DFT results

According to r2SCAN, Cr11FeSi24 in C222 has a net moment per formula unit of 0.00 μB.